compound; symmetry; theory; volume of the unit cell [Å³]; number of formula units Z; volume per atom [Å³]
VCo2; P-3m1; GGA-PBE; 34.46; 1; 11.49